[rev-vdW-DF2] AlBN2 in Amm2: unit cell volume = 330.2 Å³, number of formula units Z = 8
[HSE06] SrNdCrO4 in I4mm: unit cell volume = 180.6 Å³, number of formula units Z = 2
[r2SCAN+D3(BJ)] Ge2H6O2S in Cmcm, No. 63: volume of the conventional unit cell (44 atoms) = 611.6 Å³
[r²SCAN] cesium barium iridium oxide (CsBa7Ir12O38) in R3, No. 146: unit cell volume (hexagonal axes, 174 atoms) = 2539 Å³
[SevenNet-0 (machine-learned potential)] Sn2GeSiO8 in C2/m: unit-cell volume (24 atoms) = 256.4 Å³
[r²SCAN] RuSbAs in Pmn21, No. 31: cell volume V = 114.9 Å³, number of formula units Z = 2, volume per atom = 19.15 Å³
[PBEsol] HfTi2Al4 in I4/mmm: unit cell volume = 234.1 Å³, number of formula units Z = 2
[r²SCAN] Ni2In-type CaF2: unit cell volume = 72.06 Å³, number of formula units Z = 2
[SevenNet-0 (machine-learned potential)] strontium scandium bismuth oxide (Sr2ScBiO6) in P4/mmm, No. 123: unit cell volume = 147.3 Å³, number of atoms in the cell = 10
[PBEsol] titanium niobium molybdenum nitride (TiNbMo2N4) in Cm, No. 8: cell volume V (Z = 2) = 158.9 Å³
[PBEsol] MgZrPt intermetallic in F-43m, No. 216: unit-cell volume (12 atoms) = 251.9 Å³, volume per atom = 20.99 Å³
[r2SCAN+rVV10] In2VO4(AsO4) in Amm2: unit cell volume (Z = 2) = 314.6 Å³
[PBEsol] Pb3Sn2S4Se in Cm, No. 8 (remark: doubtful): conventional cell volume (20 atoms) = 531.1 Å³
[MACE-MPA-0 (machine-learned potential)] TaW8 intermetallic in I4/mmm, No. 139: unit-cell volume = 292.5 Å³, number of formula units Z = 2
[r²SCAN] Ta6NbW2 intermetallic in C2/m, No. 12: unit cell volume = 315.4 Å³, number of atoms in the cell = 18
[r²SCAN] HfPbGeSiO8 in P-1: unit cell volume (12 atoms) = 129.7 Å³
[PBE+U] ordered CaZr0.5Ti0.5O3 in C2/m, No. 12: volume of the unit cell (20 atoms) = 250.7 Å³, volume per atom = 12.53 Å³
[PET-OMat-S (machine-learned potential)] ordered Ga1.5Al0.5NAs in Cm, No. 8: unit-cell volume = 271.7 Å³, number of atoms in the cell = 16, volume per atom = 16.98 Å³
[r²SCAN] Na3MnNp3S8 in R-3m: cell volume V (hexagonal axes) = 1081 Å³, number of atoms in the cell = 45
[r²SCAN] keithconnite (Pd20Te7): cell volume (hexagonal axes) = 1394 Å³, number of formula units Z = 3, volume per atom = 17.21 Å³
[EAM (force field)] MoNi2 intermetallic in P6/mmm, No. 191: unit cell volume = 39.42 Å³, number of formula units Z = 1
[PET-OMAD-S (machine-learned potential)] cadmium tin telluride (CdSnTe2) in R-3m, No. 166: unit-cell volume (hexagonal axes, 24 atoms) = 691.3 Å³
[LDA] ordered Sn0.125Si0.375Ge0.5 in Amm2, No. 38: volume of the conventional unit cell (16 atoms) = 363.8 Å³, volume per atom = 22.74 Å³
[r2SCAN+D3(BJ)-ATM] Mg2NbPd3 in P4/mmm: volume of the conventional unit cell (6 atoms) = 93.46 Å³
[r2SCAN+rVV10] RhI2Cl in C2/m, No. 12: volume of the unit cell = 473.4 Å³, number of formula units Z = 4, volume per atom = 29.59 Å³
[HSE06] iridium palladium nickel silicide (IrPdNi2Si2) in P4mm, No. 99: conventional cell volume = 73.28 Å³, number of formula units Z = 1
[r²SCAN] La2Rh4AgSb3 in P-4m2: unit cell volume = 212.6 Å³, number of formula units Z = 1
[r²SCAN] Na2Nb2Se3S in P3m1: conventional cell volume = 157.9 Å³, number of formula units Z = 1
[PET-OMat-S+D3(BJ) (machine-learned potential)] Na3H3I2ClBr3 in Cm: unit cell volume (24 atoms) = 651.8 Å³
[PET-OMat-S (machine-learned potential)] NiCo3GeSi3 in R3: unit cell volume (hexagonal axes, Z = 3) = 272.9 Å³, volume per atom = 11.37 Å³
[MACE-MPA-0 (machine-learned potential)] CoNiCu5 intermetallic in C2/c, No. 15: cell volume V = 326.8 Å³, number of atoms in the cell = 28
[PBEsol] spinel CdAl2O4 in Fd-3m, No. 227: volume of the unit cell (Z = 8) = 591.3 Å³